DFT results

Q: What does HSE06 give for a N_O center in amorphous Al20La20O60 (mean over sites, Fermi level at the valence band's top, against N2 molecules and O2 molecules) (remark: this method failed its lab check; a learned potential made the glass)?
A: The formation energy (charge +1) is 3.54 eV, the formation energy (charge 0) is 5.47 eV and the formation energy (charge -1) is 7.45 eV.

Task: estimate the r²SCAN result for an Ag_i center in amorphous Hf18.18N18.18O45.45Si18.18 (mean over sites, Fermi level at the valence band's top, against fcc Ag) (remark: the same calculation in HSE06 failed its lab check in oxides; a learned potential made the glass).
Answer: formation energy (charge +2) -0.40 eV, formation energy (charge +1) -0.36 eV, formation energy (charge 0) 2.30 eV and formation energy (charge -1) 4.95 eV

Task: estimate the HSE06 result for a N_O center in amorphous O66.67Te33.33 (mean over sites, Fermi level at the valence band's top, against N2 molecules and O2 molecules) (remark: this method failed its lab check; a learned potential made the glass).
Answer: formation energy (charge +1) 2.45 eV, formation energy (charge 0) 4.52 eV and formation energy (charge -1) 5.55 eV

Task: estimate the r²SCAN result for a Se_N center in amorphous N40O20Si40 (mean over sites, Fermi level at the valence band's top, against trigonal Se and N2 molecules) (remark: the same calculation in HSE06 failed its lab check in oxides; a learned potential made the glass; a lower structure may be missing).
Answer: formation energy (charge +2) 3.01 eV, formation energy (charge +1) 2.60 eV, formation energy (charge 0) 4.90 eV and formation energy (charge -1) 6.70 eV

Q: What does r²SCAN give for Ce on Hf's site in amorphous HfAl2O5 (mean over sites, Fermi level at the valence band's top, against fcc Ce and hcp Hf) (remark: the same calculation in HSE06 failed its lab check; a learned potential made the glass)?
A: The formation energy (charge +1) is 0.84 eV, the formation energy (charge 0) is 0.78 eV and the formation energy (charge -1) is 3.50 eV.

Task: estimate the r²SCAN result for a B_Si center in amorphous Hf16.67O66.67Si16.67 (mean over sites, Fermi level at the valence band's top, against α-rhombohedral B and Si) (remark: the same calculation in HSE06 failed its lab check; a learned potential made the glass).
Answer: formation energy (charge 0) 3.87 eV and formation energy (charge -1) 4.46 eV